Computed values

Calculations on AgGaS2 (Pna21, No. 33) with r2SCAN yield a powder d_eff of 9.18 pm/V, a max. d_SHG (all polarizations parallel) of 19.8 pm/V and a Miller's ratio of 0.068 pm/V.
With r2SCAN, we obtain for Mg2ZnTeO6 (R3, No. 146) a powder d_eff of 1.95 pm/V, a max. d_SHG (all polarizations parallel) of 2.61 pm/V and a Miller's ratio of 0.110 pm/V.
With r2SCAN, we obtain for Cu3NbTe2Se2 (Cmm2, No. 35) a powder d_eff of 23.0 pm/V, a max. d_SHG (all polarizations parallel) of 35.6 pm/V and a Miller's ratio of 0.059 pm/V.
Calculations on Cs2Ba2(CO3)3 (I213) with r2SCAN yield a powder d_eff of 0.21 pm/V, a max. d_SHG (all polarizations parallel) of 0.28 pm/V, a n of 1.629 and a Miller's ratio of 0.046 pm/V.
Calculations on W2MoTe6 (P-6m2, No. 187) with r2SCAN yield a powder d_eff of 14.8 pm/V, a max. d_SHG (all polarizations parallel) of 21.5 pm/V and a Miller's ratio of 0.007 pm/V.
With r2SCAN, we obtain for WMoSe4 (P-6m2, No. 187) a powder d_eff of 6.64 pm/V, a max. d_SHG (all polarizations parallel) of 9.63 pm/V and a Miller's ratio of 0.005 pm/V.
Calculations on CdAl4Sb4S (R3m, No. 160) with r2SCAN yield a powder d_eff of 44.2 pm/V, a max. d_SHG (all polarizations parallel) of 64.8 pm/V and a Miller's ratio of 0.080 pm/V.
Calculations on AgNO3 (R3m) with r2SCAN yield a powder d_eff of 5.87 pm/V, a max. d_SHG (all polarizations parallel) of 8.79 pm/V and a Miller's ratio of 0.486 pm/V.
Calculations on Zn2Si2SbAs3 (C2, No. 5) with r2SCAN yield a powder d_eff of 98.8 pm/V, a max. d_SHG (all polarizations parallel) of 140 pm/V and a Miller's ratio of 0.073 pm/V.
Calculations on Cu2SiO3 (Imm2, No. 44) with r2SCAN yield a powder d_eff of 7.03 pm/V, a max. d_SHG (all polarizations parallel) of 11.0 pm/V and a Miller's ratio of 0.146 pm/V.
With r2SCAN, we obtain for chalcopyrite NaPN2 a powder d_eff of 3.27 pm/V, a max. d_SHG (all polarizations parallel) of 4.46 pm/V and a Miller's ratio of 0.152 pm/V.